r2SCAN-L gives niobium pentaiodide (P-1) a cell volume (12 atoms) of 501.0 Å³ and a volume per atom of 41.75 Å³.